Computed values

Within HSE06, TlBiSe2 [R-3m] is found to have a theoretical smallest direct band-gap energy Eg,dir of 0.50 eV, a theoretical Eg (with SOC) of 0.12 eV and a theoretical lowest direct bandgap including spin-orbit interaction of 0.12 eV.
intermetallic BaSrCu2Sn4 [#38] was studied in r2SCAN, where its bare Drude plasma energy equals 4.13 eV, its minimum principal-axis bare plasma energy ħω_p,min equals 2.38 eV, its ħω of the lowest plasmon equals 11.69 eV, its solar absorptivity of the opaque material equals 46 %, its luminous transmittance of a 10 nm thick film equals 30 % and its energy width ΔE of the hyperbolic window equals 0.00 eV.